Calculated properties

According to r2SCAN+rVV10, In2S3 [Imm2, orthorhombic] has a hole effective mass along the a axis of 0.51 m_e, a hole eff. mass (c direction) of 2.7 m_e and an effective hole mass parallel to b of 9.2 m_e.

According to r²SCAN, Ba4AgAuO6 [Cmcm, orthorhombic] has an effective hole mass parallel to b of 0.77 m_e, a hole eff. mass (c direction) of 0.89 m_e and a hole effective mass along the a axis of 1.8 m_e.

At the r2SCAN+rVV10 level, Ca2MgO2Br2 [I4/mmm, tetragonal] shows a hole effective mass mh* in the (001) plane of 1.1 m_e.

According to r²SCAN, La2PuTaN5 [Cmc21] has a hole effective mass along the a axis of 1.5 m_e, a hole eff. mass (c direction) of 3.5 m_e and an effective hole mass parallel to b of 8.6 m_e.

At the r2SCAN+U level, MnF2 [P42/nmc, tetragonal] shows a hole effective mass mh* in the (001) plane of 8.4 m_e and a hole eff. mass (c direction) of 6.7 m_e.

According to r2SCAN+rVV10, LaCuTe2 [P-421m, tetragonal] has a hole effective mass mh* in the (001) plane of 1.3 m_e and a hole eff. mass (c direction) of 0.70 m_e.

According to r2SCAN+rVV10, ZnInSnCl5 [C2/c, monoclinic] has a hole mass 9° off [10−1] of 1.1 m_e, an effective hole mass parallel to b of 2.9 m_e and a hole mass 14° off [101] of 5.0 m_e.

At the r2SCAN+rVV10 level, MoBr6 [R-3, rhombohedral] shows a hole effective mass mh* in the (001) plane of 2.2 m_e and a hole eff. mass (c direction) of 0.22 m_e.

According to r²SCAN, Cs2Zn3SiP4 [C222] has a hole eff. mass (c direction) of 0.56 m_e, a hole effective mass along the a axis of 0.61 m_e and an effective hole mass parallel to b of 3.3 m_e.

According to r2SCAN+rVV10, Rb2PdCrS4 [Fddd, orthorhombic] has a hole effective mass along the a axis of 0.97 m_e, an effective hole mass parallel to b of 1.2 m_e and a hole eff. mass (c direction) of 3.5 m_e.

At the r2SCAN+rVV10 level, Cs5OCl2F [Cmc21, orthorhombic] shows a hole effective mass along the a axis of 2.9 m_e.

According to r²SCAN, BaTcO4 [I41/a, tetragonal] has a hole effective mass mh* in the (001) plane of 4.2 m_e.

At the r2SCAN+rVV10 level, Au2Sb3Xe2F19 [P-1, triclinic] shows a hole mass 4° off [101] of 2.6 m_e and a hole effective mass at 24° from the normal to the ac plane of 20 m_e.

According to r²SCAN, KPdPuS3 [Cmcm, orthorhombic] has a hole effective mass along the a axis of 0.72 m_e and a hole eff. mass (c direction) of 2.2 m_e.

At the r2SCAN+U level, MgFeAlO4 [P4122] shows a hole effective mass mh* in the (001) plane of 12 m_e and a hole eff. mass (c direction) of 3.5 m_e.

At the r2SCAN+rVV10 level, Ac2GeI2 [P-3m1, trigonal] shows a hole effective mass mh* in the (001) plane of 0.63 m_e and a hole eff. mass (c direction) of 26 m_e.

According to r²SCAN, Li2PbMgCl6 [R3, rhombohedral] has a hole effective mass mh* in the (001) plane of 3.1 m_e and a hole eff. mass (c direction) of 23 m_e.